Simulation summary

MnRuSbTi [F-43m, #216]
functional: r2SCAN
mean longitudinal polar phonon: 41 meV

N4Na6W [P6_3mc, #186]
functional: r2SCAN+SOC
r2SCAN gap with the coupling: 2.11 eV

AgAuPdSn [I-4m2, #119]
functional: r2SCAN
lowest optical phonon at the zone centre (negative if imaginary): 82.37 cm⁻¹

CoGe4Mn [I4/m, #87]
functional: r2SCAN
shear modulus: 60.1 GPa
Young's modulus: 150 GPa
Poisson ratio: 0.25
density: 7.40 g/cm³
hydrostatic bulk modulus: 99.7 GPa
universal anisotropy index: 0.76